First-principles data

MACE-MPA-0 (machine-learned potential) predicts that IrCo<sub>3</sub>Ti<sub>2</sub> (R-3m) (remark: doubtful: the cell and its end members may not have kept one structure) has a mixing enthalpy with respect to Fd-3m TiCo<sub>2</sub> and Fd-3m TiIr<sub>2</sub> of -82.71 meV/atom.